Calculated properties

## CoWVTi in Imm2
PBEsol results
unit cell volume (8 atoms): 107.0 Å³

## GaNi5P in P4/mmm
HSE06 results
unit cell volume: 78.61 Å³
number of atoms in the cell: 7
volume per atom: 11.23 Å³

## AgYAs in P6_3/mmc
PBEsol results
unit cell volume (6 atoms): 122.2 Å³

## Ag3VO4 in I-42m
PBEsol results
cell volume V: 236.2 Å³
number of formula units Z: 2
volume per atom: 14.76 Å³

## Cu3Ni6Ru4Co2 in C2/m
HSE12 results
remark: doubtful
volume of the conventional unit cell: 377.6 Å³
number of atoms in the cell: 30

## CdMg2O3 in P3m1
ωB97X results
cell volume V (6 atoms): 81.10 Å³

## α-B in R-3m
PET-OMAD-S (machine-learned potential) results
cell volume V (hexagonal axes): 258.0 Å³
number of atoms in the cell: 36

## Li8TeSe3O16 in P2
PBEsol results
cell volume V: 281.5 Å³
number of formula units Z: 1

## PbSi5C3Ge3 in Pm
PET-OMat-S (machine-learned potential) results
volume of the unit cell: 202.1 Å³
number of atoms in the cell: 12

## Zn4CsAs3 in P-43m
r²SCAN results
volume of the unit cell: 210.9 Å³
number of formula units Z: 1

## NpMg2Li3O6 in C2/m
r²SCAN results
unit cell volume: 246.5 Å³
number of atoms in the cell: 24

## Cu2Ag3Al4 in Fmm2
PET-OMat-S (machine-learned potential) results
cell volume: 557.1 Å³
number of formula units Z: 4

## LaF2Cl in R-3m
HSE06+D3 results
unit cell volume (hexagonal axes, Z = 6): 455.9 Å³
volume per atom: 19.00 Å³

## CdRh2Ba in R-3m
LDA results
unit-cell volume (hexagonal axes): 289.1 Å³
number of atoms in the cell: 12

## Co4CuIn3 in P4/mmm
r2SCAN+rVV10 results
cell volume: 113.0 Å³
number of formula units Z: 1
volume per atom: 14.13 Å³

## β-Gd2B4O9
PBE+U results
unit cell volume (30 atoms): 292.2 Å³